Computed values

CePa$_{2}$O$_{7}$ in R$\bar{3}$m, #166 by r2SCAN shifted to the HSE06 gap -> direct absorption onset at α = 1 μm⁻¹ 3.03 eV, calculated absorption onset relative to the band gap 0.09 eV, direct absorption onset at α = 10 μm⁻¹ 3.58 eV, optical absorption coefficient for vertical transitions at a wavelength of 589 nm 0.00 per μm, ideal solar conversion efficiency of a 0.5 micron thick PV cell without phonon-assisted absorption 4.0 %
Ca2CoNbO6 in P21/c by r²SCAN -> r2SCAN-calculated gap in the absence of spin-orbit effects 1.48 eV
CdAlH$_{5}$ in Immm, #71 by optB88-vdW -> heat of formation 0.02 eV/atom
strontium pernitride in I4/mmm, #139, (101) face, terminated by N over N by r²SCAN -> E$_{vac}$ − E$_{F}$ 3.71 eV
amorphous 30.7Al$_{2}$O$_{3}$-48.4HfO$_{2}$-20.9SiO$_{2}$ (mol%) by r2SCAN+rVV10 (remark: a learned potential made the glass) -> ρ 5.746 g cm⁻³, tensile modulus 141.921 GPa, average number of nearest neighbors per cation 5.204, mean bond distance 1.927 Å, energy of formation ΔE$_{f}$ -3.364 eV/atom
Hf$_{2}$Ti$_{4}$In$_{2}$C in I4/mmm, #139, (101) face, 9.8 Å thick film by r2SCAN+SOC -> density of states within about 0.2 eV of the Fermi energy 1.129 states/eV per atom
Au$_{2}$SnBi in Pmmn, #59 by r2SCAN+rVV10 -> CIE 1976 lightness 89, colour parameter a* -1, CIELAB b* (+ yellow, − blue) 7, C* value in CIELAB color space 7
Mo$_{5}$S$_{6}$ in P$\bar{3}$1c, #163 by PET-OMat-S (machine-learned potential) (remark: without LO-TO splitting) -> ω$_{max}$(Γ) 426 cm-1